First-principles data

hybrid DFT (HSE06) run on Ag3 P1 Se4 in Pmn21, +1.5% equibiaxial strain in (001) (remark: doubtful: this method may have relaxed the cell to another structure than the given one) finished: computed direct gap Eg,dir = 1.349 eV, strain-induced change in total energy = 2.454 meV/atom, mean in-plane stress σ∥ (positive = tensile) = 1.002 GPa
DFT (r2SCAN) run on La3WO6Cl3 in P63/m, at 300 K finished: κph = 3.2 W/m-K, lattice thermal conductivity κ_pure of isotopically pure material = 3.3 W/m-K, κ_lat (grain size 100 nm) = 2.4 W/m-K, thermal diffusivity of the lattice = 1.5 mm²/s, CV per unit volume = 2.12 MJ/(m³ K), heat-capacity-weighted relative anharmonic linewidth (% of phonon frequency) = 1.8
r2SCAN with HSE06 band edges run on ordered Mg0.25Hg0.25Zn0.5S in I-42m, substitutional Al impurity at the Zn site (AlZn), under the most favorable growth conditions for the defect finished: formation energy E_f of the defect with charge +1 for a Fermi level at the top of the valence band = -1.43 eV, formation energy E_f of the defect with charge 0 for a Fermi level at the top of the valence band = 1.22 eV, formation energy E_f of the defect with charge -1 for a Fermi level at the top of the valence band = 4.42 eV
r2SCAN with HSE06 band edges run on dicalcium germanide in Fm-3m, H at an interstitial site (H_i) (remark: further charges may be stable) finished: zero-phonon line energy E_ZPL for capture of a hole by the defect with charge -1 = 0.83 eV, relaxation energy for hole capture in charge state -1 = 0.48 eV